Simulation summary

orthorhombic As1 Ca2 Li1 Na1 P1 (Pmm2, orthorhombic), (1,1) superlattice by r²SCAN => Li–neighbour distance averaged over the 4 closest atoms 2.874 angstrom